Simulation summary

CuTeSe [P3m1]
functional: vdW-DF3-opt2
total magnetic moment: 0.00 μB per formula unit

Rb2AgBi intermetallic [Cmcm]
functional: DFT (r2SCAN)
magnetic moment: 0.00 μB/formula unit

SnZrReSe6 (tin zirconium rhenium selenide) [P3m1]
functional: rev-vdW-DF2
remark: another spin order may be lower
total magnetic moment: 0.82 μB/formula unit

PbReO3 (lead rhenium oxide) [Fd-3m]
functional: DFT (r2SCAN)
net magnetic moment: 0.00 μB per formula unit

BaIn2O4 [P63/mmc]
functional: r²SCANh
net magnetic moment: 0.00 μB per formula unit

NbZrTi2O8 [P422]
functional: MN15
remark: another spin order may be lower
magnetic moment: 1.00 μB per formula unit

zinc-blende ZnTe
functional: hybrid DFT (HSE06)
magnetic moment: 0.00 μB per formula unit

Lu7NbSn16 intermetallic [P-1]
functional: DFT (r2SCAN)
net moment per formula unit: 0.00 μB

GaTiAsO6 [P-31c]
functional: r²SCAN+rVV10
M_tot per f.u.: 0.00 μB

CsRbPdP2 (cesium rubidium palladium phosphide) [Cmcm]
functional: r²SCAN+rVV10
net moment per formula unit: 0.00 μB

LaMg4Pt2 intermetallic [P4_2/mnm]
functional: DFT-PBE
magnetic moment: 0.00 μB per formula unit

CaCuAl4 intermetallic [Cmcm]
functional: r²SCAN+rVV10
net moment per formula unit: 0.00 μB